RhV$_{4}$S$_{8}$ (No. 2) by r2SCAN meta-GGA => magnetic moment per atom 0.00 μB per atom